Calculated properties

| crystal | space group | system | method | remark | result |
|---|---|---|---|---|---|
| tetragonal Tb₂FeGa₈ | P4/mmm, tetragonal | - | DFT (r2SCAN) | - | 4p-projected electron count per Ga site in the occupied bands 1.9; occupied Ga 4p band center relative to the Fermi level -3.44 eV |
| monoclinic MoGa₃₁Sb₂₄As₈ | Cm, monoclinic | - | r2SCAN+rVV10 | - | formation energy -0.2 eV per atom |
| rhombohedral Bi₂Sb₂Te₃ | R3̄m, rhombohedral | - | rev-vdW-DF2 | - | net spin moment 0.0 μB per atom |
| monoclinic RbNa₂Tl₃I₆ | C2/m, monoclinic | - | r2SCAN+rVV10 | - | average QTAIM charge of Rb 0.80 e; average QTAIM charge of Na 0.87 e; average QTAIM charge of Tl 0.59 e; average QTAIM charge of I -0.72 e |
| orthorhombic ZnSnO₃ | Amm2, orthorhombic | - | DFT (r2SCAN) | - | mean atomic volume 17 Å³ per atom |
| cubic K₂ThIrO₆ | Fm3̄m, cubic | - | DFT (r2SCAN) | - | E_above_hull 28 meV atom⁻¹; cohesive energy of the solid 5.31 eV per atom; volumetric mass density 6.67 g/cm^3; SOC-corrected formation energy -2.143 eV per atom |
| tetragonal MgZn₄Al₂ | I4/mmm, tetragonal | - | DFT (r2SCAN) | - | shear elastic modulus 27.5 GPa; Young's modulus 73.8 GPa; Poisson's ratio (μ) 0.34; volumetric mass density 5.04 g/cm^3; bulk modulus under hydrostatic loading 77.6 GPa; universal anisotropy factor AU 0.57 |
| trigonal NiIrF₆ | P3̄1c, trigonal | - | r2SCAN+U | - | root-mean-square displacement of Ni along one axis at 298 K 0.083 Å; root-mean-square displacement of Ir along one axis at 298 K 0.072 Å; root-mean-square displacement of F along one axis at 298 K 0.105 Å |
| In2Ga2N3As | R3m | - | rev-vdW-DF2 | - | mean density of states in a window of roughly ±0.2 eV centred on EF 0.084 states/eV per atom |
| rhombohedral KLaS₂ | R3̄m, rhombohedral | V_K defect | r2SCAN+rVV10 with HSE06 band edges | further charges may be stable | ZPL position for electron capture by a center of charge 0 2.91 eV; lattice relaxation energy for electron capture by the 0 charge state 0.54 eV; average phonon energy ⟨ħω⟩ for electron trapping at a defect of charge 0 23 meV; Huang–Rhys factor (lower bound) for electron capture in the 0 charge state 23.0; classical barrier for nonradiative electron capture in the 0 charge state 2.60 eV; luminescence peak if a centre of charge 0 captures an electron radiatively 2.37 eV |
| melt-quenched amorphous Al₁₈.₁Pb₉.₁Ge₆.₃Zr₅.₉O₆₀.₆ | - | - | r2SCAN+rVV10 | a learned potential made the glass; this method failed its lab check; its conductivities tend to be low | kAF (T = 300 K) 0.675 W/m·K; thermal diffusivity a (T = 300 K) 0.320 mm²/s |
| rhombohedral La₂Se₃ | R3̄c, rhombohedral | P_Se defect, 8.33% P | DFT-PBEsol | - | total magnetization of the cell 1.001 μ_B; largest local spin magnetic moment μ_spin 0.277 μ_B |
| triclinic Mn₇(HPO₄)₄(PO₄)₂ | P1̄, triclinic | - | hybrid DFT (HSE06) | - | calculated smallest valence-to-conduction band separation at the same k-point 5.04 eV |
| Ba3Yb2O5Te | P4/mmm | - | DFT (r2SCAN) | - | first-neighbor distance r(Yb–O) 2.08 Å; first-neighbor distance r(Ba–O) 2.72 Å; first-neighbor distance r(Ba–Te) 3.65 Å |
| triclinic SrCaZn₂As₃ | P1̄, triclinic | - | DFT-PBEsol | - | calculated electronic gap between occupied and empty levels 0.175 eV |
| orthorhombic CuRhSiS₄ | Imma, orthorhombic | - | r2SCAN shifted to the HSE06 gap | - | calculated excess of the optical onset over the energy gap 0.08 eV; optical absorption edge at 10 μm⁻¹ (direct transitions only) 2.37 eV; direct contribution to the absorption coefficient at 589 nm 5.5 per μm; theoretical maximum power conversion efficiency of a 0.5 μm thick solar cell from direct absorption 24.5 % |
| orthorhombic KSb₃O₄Br₂ | Amm2, orthorhombic | - | hybrid DFT (HSE06) | - | calculated smallest valence-to-conduction band separation at the same k-point 3.15 eV; calculated energy gap including spin-orbit interaction 2.61 eV; calculated Eg^dir (with SOC) 3.10 eV |
| monoclinic perovskite BiScO₃ | - | electron self-trapping | DFT (r2SCAN) | - | trapping energy E_trap 0.20 eV; energy level below the conduction band minimum 1.79 eV; strain energy of the distorted lattice 1.59 eV |
| monoclinic CaIrZn | C2/m, monoclinic | - | DFT (r2SCAN) | - | real part of the dielectric function at 633 nm 7.1; dielectric loss factor ε″ at 633 nm wavelength 20 |
| tetragonal IrSi₄O₁₀ | P4/ncc, tetragonal | - | rVV10 | - | calculated electronic band gap 0.7 eV |
| cubic YNiBi(110) covered by cubic SnF₃(110), coincidence cell 2 | - | - | r2SCAN+rVV10 | - | W_sep 1.94 J/m^2; minimum interfacial distance 2.12 Å; interfacial dipole energy 1.26 eV |
| cubic ScMgIrPt | F4̄3m, cubic | - | DFT (r2SCAN) | - | reflectance at a wavelength of 450 nm 46 %; reflectance at a wavelength of 550 nm 60 %; reflectance at a wavelength of 633 nm 67 %; reflectance at a wavelength of 650 nm 69 % |
| Fe2GeO5 | P-1 | (010) surface, ending in Fe2O4 over FeGe2O4, from the bulk band edges | r2SCAN+U | - | surface IP 6.4 eV |
| rhombohedral LuGaCO | R3̄m, rhombohedral | - | DFT (r2SCAN) | - | lowest optical-branch frequency at the BZ center (negative for an imaginary mode) 67.54 cm^-1 |